First-principles data

Calculations on O vacancy in Ca2HfZrO6 (P21/c) (site 4e at 0.35 0.04 0.25) with r2SCAN with HSE06 band edges (remark: further charges may be stable) yield a transition level above valence band (+2/+1) of 3.57 eV, a transition level below conduction band (+2/+1) of 2.28 eV, a transition level above valence band (+1/0) of 4.52 eV and a transition level below conduction band (+1/0) of 1.33 eV.
Calculations on a fluorine vacancy (V_F) in La(CO3)F (P-62m, #189) (site 1a at 0 0 0) with r2SCAN with HSE06 band edges (remark: The perfect crystal gains by a distortion that a defect or a carrier set off in another calculation, so it is probably unstable at 0 K, and these numbers are for the undistorted form; From another starting structure this defect rearranged the whole cell, so a lower form exists, its energies are upper limits, and its levels may be wrong) yield a transition level above valence band (+1/0) of 4.78 eV, a transition level below conduction band (+1/0) of 2.06 eV, a transition level above valence band (0/-1) of 5.81 eV and a transition level below conduction band (0/-1) of 1.02 eV.
Calculations on a fluorine vacancy (V_F) in cubic BaF2 (Fm-3m, #225) with DD-RSH-CAM yield a transition level above valence band (+1/0) of 9.74 eV, a transition level below conduction band (+1/0) of 2.72 eV, a transition level above valence band (0/-1) of 11.22 eV and a transition level below conduction band (0/-1) of 1.24 eV.
Calculations on C on N's site in 4H-AlN (P63mc) (site 2a at 0 0 0.31) with HSE yield a transition level above valence band (+1/0) of 0.81 eV, a transition level below conduction band (+1/0) of 4.50 eV, a transition level above valence band (0/-1) of 1.75 eV and a transition level below conduction band (0/-1) of 3.56 eV.
Calculations on a thallium vacancy (V_Tl) in TlDySe2 (R-3m, #166) with HSE (remark: 4f levels left out) yield a transition level above valence band (0/-1) of 0.00 eV and a transition level below conduction band (0/-1) of 1.70 eV.
With r2SCAN+rVV10 with HSE06 band edges, we obtain for an oxygen vacancy (V_O) in α-PbO (P4/nmm, #129) (remark: further charges may be stable) a transition level above valence band (+2/0) of 1.35 eV and a transition level below conduction band (+2/0) of 0.54 eV.
With r2SCAN with HSE06 band edges, we obtain for a fluorine-for-oxygen substitution (F_O) in scheelite-type LaAsO4 a transition level above valence band (+1/-1) of 3.42 eV and a transition level below conduction band (+1/-1) of 2.85 eV.
Calculations on Ca on Na's site in RbNaS (P4/nmm) with r2SCAN+rVV10 with HSE06 band edges (remark: further charges may be stable) yield a transition level above valence band (+1/0) of 3.39 eV and a transition level below conduction band (+1/0) of 0.08 eV.
Calculations on interstitial copper (Cu_i) in cotunnite-type CaH2 (Pnma, #62) with r2SCAN with HSE06 band edges yield a transition level above valence band (+3/+2) of 0.30 eV, a transition level below conduction band (+3/+2) of 3.75 eV, a transition level above valence band (+2/+1) of 0.83 eV, a transition level below conduction band (+2/+1) of 3.22 eV, a transition level above valence band (+1/-1) of 3.52 eV and a transition level below conduction band (+1/-1) of 0.53 eV.
Calculations on As on Se's site in Sr2Si2Se5 (P21/c) (site 4e at 0.09 0.08 0.94) with r2SCAN+rVV10 with HSE06 band edges yield a transition level above valence band (+1/0) of 0.92 eV, a transition level below conduction band (+1/0) of 1.93 eV, a transition level above valence band (0/-1) of 0.94 eV and a transition level below conduction band (0/-1) of 1.91 eV.
With HSE, we obtain for a dysprosium-for-cadmium substitution (Dy_Cd) in K3Cd2SbO6 (C2/m, #12) (remark: 4f levels left out) a transition level above valence band (+1/0) of 3.28 eV and a transition level below conduction band (+1/0) of 0.05 eV.
With PBE0, we obtain for Ta on Hf's site next to interstitial H in HfO2 (Pca21) (remark: some electrons of Ta_Hf–H_i(-5) may be the host's own; some electrons of Ta_Hf–H_i(-6) may be the host's own; Ta_Hf–H_i(-6) may not be converged) a transition level above valence band (-5/-6) of 6.12 eV.
With HSE, we obtain for Gd on Ca's site in BaCa5Te6 (C2/m) (site 4h at 0 0.16 0.5) (remark: further charges may be stable; 4f levels left out) a transition level above valence band (+1/0) of 2.22 eV and a transition level below conduction band (+1/0) of 0.04 eV.
With r2SCAN+rVV10 with HSE06 band edges, we obtain for an arsenic vacancy (V_As) in wurtzite InAs a transition level above valence band (+1/0) of 0.46 eV and a transition level below conduction band (+1/0) of 0.00 eV.
With HSE, we obtain for Ag-site Nd in AgCu2PS4 (Pmn21, No. 31) (remark: further charges may be stable; 4f levels left out) a transition level above valence band (+2/0) of 1.16 eV and a transition level below conduction band (+2/0) of 1.27 eV.
Calculations on a fluorine self-interstitial (F_i) in orthorhombic perovskite KCaF3 with DD-RSH-CAM yield a transition level above valence band (+1/0) of 2.64 eV, a transition level below conduction band (+1/0) of 10.68 eV, a transition level above valence band (0/-1) of 5.44 eV and a transition level below conduction band (0/-1) of 7.88 eV.